Simulation summary

| compound | space group | functional | result | measured |
|---|---|---|---|---|
| Cd1 O4 Zn3 | P3m1 | r2SCAN | electronic part of the relative permittivity (εel) 5.27; ε_ion 5.11; index of refraction (n) 2.30; optical birefringence 0.058; normal-incidence reflectivity from ε∞ 0.155; optical polarizability 14.4 Å³ per formula unit | - |
| NbOF3 | P212121 | r2SCAN | electronic part of the relative permittivity (εel) 3.09; ε_ion 7.63; index of refraction (n) 1.76; optical birefringence 0.175; normal-incidence reflectivity from ε∞ 0.075; optical polarizability 6.52 Å³ per formula unit | - |
| niobium oxide diiodide | C2 | r2SCAN and r2SCAN+rVV10 | electronic part of the relative permittivity (εel) 6.85; ε_ion 6.90; index of refraction (n) 2.62; optical birefringence 0.625; normal-incidence reflectivity from ε∞ 0.200; optical polarizability 17.1 Å³ per formula unit | - |
| Sr4Ta2O9 | P63/m | r2SCAN | electronic part of the relative permittivity (εel) 3.43; ε_ion 14.9; index of refraction (n) 1.85; optical birefringence 0.097; normal-incidence reflectivity from ε∞ 0.089; optical polarizability 25.2 Å³ per formula unit | - |
| Gd2Zr2O7 | Fd-3m | r2SCAN and HSE06 | electronic part of the relative permittivity (εel) 4.19; ε_ion 35.0; index of refraction (n) 2.05; optical birefringence 0.000; normal-incidence reflectivity from ε∞ 0.118; optical polarizability 18.2 Å³ per formula unit | - |
| Na2Cu2Si4O11 | P-1 | r2SCAN and HSE06 | electronic part of the relative permittivity (εel) 2.42; ε_ion 2.59; index of refraction (n) 1.55; optical birefringence 0.094; normal-incidence reflectivity from ε∞ 0.047; optical polarizability 20.1 Å³ per formula unit | - |
| O8 Sn1 V3 | Cm | r2SCAN+U and HSE06 | electronic part of the relative permittivity (εel) 5.29; ε_ion 18.1; index of refraction (n) 2.30; optical birefringence 0.307; normal-incidence reflectivity from ε∞ 0.155; optical polarizability 20.5 Å³ per formula unit | - |
| NaLa(SO₄)₂·H₂O | P3₁21 | HSE06 | electronic part of the relative permittivity (εel) 2.46; index of refraction (n) 1.57; optical birefringence 0.044; normal-incidence reflectivity from ε∞ 0.049; optical polarizability 14.7 Å³ per formula unit | refractive index 1.564 (single crystal, at 589 nm, in the basal plane) |
| C | Fd-3m | HSE06 | electronic part of the relative permittivity (εel) 5.59; index of refraction (n) 2.37; optical birefringence 0.000; normal-incidence reflectivity from ε∞ 0.165; optical polarizability 0.81 Å³ per formula unit | electronic permittivity 5.7 (diamond, square of refractive index), refractive index 2.417 (diamond, white light); C (graphite, P63/mmc): size of the birefringence 0.5 (single crystal) |
| C1 Cd1 F1 O3 Rb1 | P6̄c2 | r2SCAN | electronic part of the relative permittivity (εel) 2.56; ε_ion 3.78; index of refraction (n) 1.60; optical birefringence 0.123; normal-incidence reflectivity from ε∞ 0.053; optical polarizability 8.73 Å³ per formula unit | - |
| Sr2FeH6 | Fm-3m | r2SCAN | electronic part of the relative permittivity (εel) 4.00; ε_ion 5.65; index of refraction (n) 2.00; optical birefringence 0.000; normal-incidence reflectivity from ε∞ 0.111; optical polarizability 12.1 Å³ per formula unit | - |
| Cu1 Lu1 Pb1 Se3 | Cmcm | HSE06 | electronic part of the relative permittivity (εel) 9.50; index of refraction (n) 3.08; optical birefringence 0.172; normal-incidence reflectivity from ε∞ 0.260; optical polarizability 24.9 Å³ per formula unit | - |